yttrium manganese gallium germanide Y$_{2}$Mn$_{12}$GaGe$_{11}$ (P6mm, no. 183) / r²SCAN / site moments (Ga): -0.08 μB
Rb$_{3}$SF (P4/mbm, no. 127) / r2SCAN+rVV10 / electrons per atom (filled shells, Rb 4p): 6.0 / band centre from the valence band top (filled shells, Rb 4p): -10.92 eV / electrons per atom (filled shells, S 3p): 5.4 / band centre from the valence band top (filled shells, S 3p): -0.32 eV / electrons per atom (filled shells, F 2p): 5.9 / band centre from the valence band top (filled shells, F 2p): -4.18 eV
PdAs2 (Pnnm) / r²SCAN / phonon-limited resistivity at 300 K along the best direction in r2SCAN: 16.16 μΩ cm / ratio of the highest to the lowest resistivity by direction in r2SCAN: 1.28 / phonon-limited resistivity at 77 K by Ziman's formula in r2SCAN: 2.58 μΩ cm / rise of the phonon-limited resistivity with temperature at 300 K in r2SCAN: 0.368 % per K / Drude lifetime of the electrons at 300 K in r2SCAN: 22.7 fs / plasma energy in r2SCAN: 3.50 eV
palladium(II) selenide (P4$_{2}$/mbc, no. 135), nitrogen on the selenium site (N$_{Se}$), site 8g at 0.4 0.9 0.25, in the growth that favours it most / r2SCAN with HSE06 band edges / formation energy with Fermi level in mid gap: 3.70 eV
zinc germanium arsenide (P$\bar{4}$m2, no. 115), p-type conduction / r2SCAN with spin–orbit coupling (remark: The undoped crystal's own electrons and holes change the coefficient by 10 μV/K or more up to 10²⁰ per cm³ at 300 K, up to 10²⁰ at 600 K and up to 10²⁰ at 900 K, and the second set's often at heavier doping and lower temperature too. Those values, of which some even have their sign reversed, hang on the overlap, and on giving electrons and holes the same relaxation time. r2SCAN can close a real gap) / highest power factor over relaxation time (300 K): 7.6 ×10¹⁰ W/(m K² s) / highest power factor over relaxation time (600 K): 29 ×10¹⁰ W/(m K² s) / highest power factor over relaxation time (900 K): 60 ×10¹⁰ W/(m K² s)
Y$_{4}$SiGeS$_{2}$ (I$\bar{4}$m2, no. 119) / HSEsol / volume: 23 Å³ per atom
hafnium thallium carbide Hf$_{2}$TlC (P6$_{3}$/mmc, no. 194), no spin / r²SCAN / density: 13.41 g/cm³ / cohesive energy: 6.33 eV/atom / states at Fermi level: 0.233 per eV per atom [measured: Hf2TlC (M2AX (211 MAX phase), P63/mmc): density = 13.65 g/cm³ (theoretical density from lattice parameters)]
Y3Zn4Sn4 (Immm) / r²SCAN / unscreened plasma energy of free electrons: 3.52 eV / least unscreened plasma energy over polarisations: 3.13 eV / lowest plasmon: 13.46 eV / sunlight absorbed by an opaque piece: 45 % / daylight through a 10 nm film: 22 % / width of hyperbolic range: 0.00 eV
zircon (ZrSiO$_{4}$), defect pair of hydrogen in an interstitial position and hydrogen in an interstitial position (H$_{i}$–H$_{i}$) / PBE0 / binding energy (positive if they attract) (H_i(+1) + H_i(+1) → H_i–H_i(+2)): -0.22 eV / binding energy (positive if they attract) (H_i(-1) + H_i(+1) → H_i–H_i(0)): 1.53 eV / binding energy (positive if they attract) (H_i(-1) + H_i(-1) → H_i–H_i(-2)): -0.22 eV
hexagonal potassium bismuthide (P6$_{3}$/mmc, no. 194) / r2SCAN with spin–orbit coupling / valence spin splitting: 0.00 meV / valence spin splitting coefficient α: 0.00 eV Å / conduction spin splitting: 0.00 meV / conduction spin splitting coefficient α: 0.00 eV Å
platinum gallium antimonide PtGaSb (F$\bar{4}$3m, no. 216) / r²SCAN / states at the Fermi level per eV per atom of its element (Pt 5d): 0.23 / states at the Fermi level per eV per atom of its element (Ga 4s): 0.16 / states at the Fermi level per eV per atom of its element (Ga 4p): 0.16 / states at the Fermi level per eV per atom of its element (Sb 5s): 0.079 / states at the Fermi level per eV per atom of its element (Sb 5p): 0.26
Ca$_{3}$NTe (Pm$\bar{3}$m, no. 221) / r²SCAN / volume: 23 Å³ per atom
sodium ruthenium molybdenum oxide NaRuMo$_{2}$O$_{8}$ (C2/m, no. 12) / r2SCAN+U / net moment: 0.1 μB per atom
zirconium monosulfide (P4/nmm, no. 129), (110)-oriented surface, ZrS termination above ZrS / r²SCAN / outer atoms move out from slab middle (Zr): -0.22 Å / outer atoms move out from slab middle (S): 0.23 Å
Cd(HF)(AsF$_{6}$)$_{2}$ (P2$_{1}$/c, no. 14) / HSE06 / theoretical band gap: 7.0 eV
chalcopyrite silver aluminium selenide (I$\bar{4}$2d, no. 122), electrons in the conduction band / r2SCAN with spin–orbit coupling / Seebeck coefficient at 600 K (doping 1e+18 per cm³): -355 μV/K / Seebeck coefficient at 600 K (doping 1e+19 per cm³): -171 μV/K / Seebeck coefficient at 600 K (doping 1e+20 per cm³): -53 μV/K